NbVCo2 (P4/mmm)
functional: r²SCAN + spin-orbit coupling
spin magnetisation: 0.84 T

Ni2RhPt5 (Pbam)
functional: r²SCAN + spin-orbit coupling
spin magnetisation: 0.36 T

VCo2Ni8 (C2/m)
functional: r²SCAN + spin-orbit coupling
spin magnetisation: 0.70 T

CuFe2O4 (P4_122)
functional: r²SCAN + spin-orbit coupling
spin magnetisation: 0.16 T
observed: CuFe2O4 (inverse spinel): saturation magnetisation 0.17 T

W2Ni3Si Laves phase
functional: r²SCAN + spin-orbit coupling
spin magnetisation: 0.25 T

CoRuS4 (P21/c)
functional: r²SCAN + spin-orbit coupling
spin magnetisation: 0.13 T

Co5PdPt6 (Cmmm)
functional: r²SCAN + spin-orbit coupling
spin magnetisation: 0.92 T

Ni2PtCu5 (I4/mmm)
functional: r²SCAN + spin-orbit coupling
spin magnetisation: 0.05 T